Simulation summary

GaTiCu2 [Fm-3m] | r2SCAN | L* (CIELAB colour) 68 | a* value 4 | CIELAB b* 2 | colour coordinate C* (CIELAB) 4
PtPdMg6 [R-3m] | r2SCAN | L* (CIELAB colour) 76 | a* value -2 | CIELAB b* -15 | colour coordinate C* (CIELAB) 15
Cu2RhY2 [C2/m] | r2SCAN | L* (CIELAB colour) 78 | a* value 1 | CIELAB b* 1 | colour coordinate C* (CIELAB) 1
Pd5TiSc4 [P4/mmm] | r2SCAN | L* (CIELAB colour) 71 | a* value 11 | CIELAB b* 21 | colour coordinate C* (CIELAB) 24
Bi2Sn2Po5 [P-3m1] | r2SCAN+rVV10 | L* (CIELAB colour) 92 | a* value -1 | CIELAB b* -1 | colour coordinate C* (CIELAB) 2
Mg6RuZn12 [R-3] | r2SCAN | L* (CIELAB colour) 88 | a* value -1 | CIELAB b* 2 | colour coordinate C* (CIELAB) 2
HfTiNb [C2/m] | r2SCAN | L* (CIELAB colour) 78 | a* value 0.00 | CIELAB b* 0.00 | colour coordinate C* (CIELAB) 0.00
RhNiY2 [Amm2] | r2SCAN | L* (CIELAB colour) 81 | a* value 0.00 | CIELAB b* 3 | colour coordinate C* (CIELAB) 3
RhRuSrSb2 [I-4m2] | r2SCAN | L* (CIELAB colour) 75 | a* value -1 | CIELAB b* 13 | colour coordinate C* (CIELAB) 13
ZrHfSc [I4mm] | r2SCAN | L* (CIELAB colour) 76 | a* value 5 | CIELAB b* 1 | colour coordinate C* (CIELAB) 5
AlInCu2Pd2Zr2 [P-4m2] | r2SCAN | L* (CIELAB colour) 70 | a* value 4 | CIELAB b* 2 | colour coordinate C* (CIELAB) 5
PrPdP [P63/mmc] | r2SCAN | L* (CIELAB colour) 72 | a* value -1 | CIELAB b* 12 | colour coordinate C* (CIELAB) 12
La4NiB14 [P4/mnc] | r2SCAN | L* (CIELAB colour) 68 | a* value 1 | CIELAB b* 4 | colour coordinate C* (CIELAB) 4
Al3Cu3Ni2 [P-62m] | r2SCAN | L* (CIELAB colour) 81 | a* value 1 | CIELAB b* 2 | colour coordinate C* (CIELAB) 3
CaPt2Zn3 [Cmcm] | r2SCAN | L* (CIELAB colour) 79 | a* value 0.00 | CIELAB b* 9 | colour coordinate C* (CIELAB) 9
Ir2Si [Fm-3m] | r2SCAN | L* (CIELAB colour) 87 | a* value -8 | CIELAB b* 26 | colour coordinate C* (CIELAB) 27